Calculated properties

* Sr$_4$AsPBr$_2$ (P2/m, #10), at 600 K: r²SCAN+rVV10 median MFP of heat-carrying phonons 6.9 nm, median group velocity of heat-carrying phonons 1.8 km/s, τ$_{median}$ of heat-conducting phonons 3.3 ps
* Zn$_3$ScGaO$_6$ (R3m, #160): DFT-r2SCAN (remark: signs depend on the cell's orientation) purely electronic Pockels coefficient r51 -0.44 pm/V, purely electronic Pockels coefficient r13 -0.43 pm/V, purely electronic Pockels coefficient r33 -0.14 pm/V, purely electronic Pockels coefficient r22 -0.01 pm/V
* CaFe$_3$O$_4$ (Pm$\bar{3}$m, #221): rSCAN maximum local spin moment 3.667 μ_B
* La6Ru2Au (C2/m): DFT-r2SCAN stiffness matrix element C$_{11}$ 50.6 GPa, stiffness matrix element C$_{12}$ 35.4 GPa, stiffness matrix element C$_{13}$ 23.2 GPa, stiffness matrix element C$_{22}$ 60.2 GPa, stiffness matrix element C$_{23}$ 24.0 GPa, stiffness matrix element C$_{33}$ 68.7 GPa